First-principles data

With r2SCAN shifted to the HSE06 gap, we obtain for NaLi2SiF8 (space group P2/m, no. 10) a refractive index at 589 nm (at 26° from c) of 1.35, a refractive index at 589 nm (along b) of 1.35 and a refractive index at 589 nm (at 26° from a) of 1.54.

With r²SCAN, we obtain for Ti5Ta4Nb (space group C2/m, no. 12) (remark: metallic, and in good metals electrons carry most of the heat) a bulk over shear modulus of 3.87, a longitudinal sound speed of 4.37 km/s, a transverse sound speed of 1.92 km/s, a mean sound speed of 2.17 km/s, a Debye temperature of 247 K and a minimum lattice thermal conductivity of 0.67 W/(m K).

With r²SCAN, we obtain for Y3GaC (space group Pm-3m, no. 221) an elastic constant (C11) of 193 GPa, an elastic constant (C12) of 29.4 GPa and an elastic constant (C44) of 64.9 GPa.

Calculations on Na2SrThSe4 (space group P2/m, no. 10) with r2SCAN+rVV10 yield an electron effective mass of 0.83 m_e.

With r²SCAN, we obtain for ZrW4O12 (space group I4/mmm) a nearest neighbours (W–O) of 1.90 Å and a nearest neighbours (Zr–O) of 2.30 Å.

Calculations on Zn7Al5 (space group C2/m, no. 12) with r²SCAN yield a mean Bader basin volume (Zn) of 17.3 Å³ and a mean Bader basin volume (Al) of 14.1 Å³.

Calculations on LuZn3AuO5 (space group R3m, no. 160) (elements: metals) with r²SCAN yield an energy of the cheapest swap of two unlike atoms of 1.10 eV.

Calculations on NaTlCdCl4 (space group P21/m, no. 11) with r2SCAN+rVV10 yield a mean Bader basin volume (Na) of 9.9 Å³, a mean Bader basin volume (Tl) of 31.6 Å³, a mean Bader basin volume (Cd) of 18.5 Å³ and a mean Bader basin volume (Cl) of 33.4 Å³.

Calculations on Rb2Cu2TiS4 (space group P42/mcm, no. 132) with r²SCAN yield a vibrational free energy (50 K) of 33 meV/atom, a vibrational free energy (100 K) of 29 meV/atom, a vibrational free energy (200 K) of 8 meV/atom, a vibrational free energy (298 K) of -23 meV/atom, a vibrational free energy (600 K) of -159 meV/atom and a vibrational free energy (1000 K) of -399 meV/atom.

Calculations on BiInRuO6 (space group P-31c, no. 163) with r²SCAN yield a states at the Fermi level per eV per atom of its element (Bi 6s) of 0.092, a states at the Fermi level per eV per atom of its element (Bi 6p) of 0.010, a states at the Fermi level per eV per atom of its element (In 5s) of 0.007, a states at the Fermi level per eV per atom of its element (In 5p) of 0.009, a states at the Fermi level per eV per atom of its element (Ru 4d) of 0.41 and a states at the Fermi level per eV per atom of its element (O 2p) of 0.17.

With r²SCAN, we obtain for Ba8Sn2Bi (space group C2/m, no. 12) a largest spin moment within a sphere of 0.15 μB.

Calculations on CuCdSbSe3 (space group Cc, no. 9) with r2SCAN+rVV10 yield a density of 5.99 g/cm³ and a cohesive energy of 3.07 eV/atom.

With r2SCAN+rVV10, we obtain for the (10-14) facet of BaB2S4 (space group R-3c, no. 167) (top layer S, then Ba) an outer atoms move out from slab middle (S) of 0.06 Å.

Calculations on hole transport in AgGeNbO5 (space group C2/c, no. 15) with HSE06 + spin-orbit coupling (remark: The holes are so heavy that they may hop rather than move in bands, which the calculation assumes) yield a highest power factor over relaxation time (300 K) of 14 ×10¹⁰ W/(m K² s), a highest power factor over relaxation time (600 K) of 13 ×10¹⁰ W/(m K² s) and a highest power factor over relaxation time (900 K) of 12 ×10¹⁰ W/(m K² s).

Calculations on CoOs(NH3)6(SCN)6 (space group P-1) with r2SCAN+rVV10 yield an energy above hull of 147 meV/atom, a cohesive energy of 4.19 eV/atom, a density of 2.33 g/cm³ and a formation energy with spin-orbit coupling of -0.151 eV/atom.

Calculations on CuSbSe (space group Pmn21, no. 31) with r²SCAN yield a nearest neighbours (Cu–Se) of 2.54 Å and a nearest neighbours (Sb–Se) of 2.64 Å.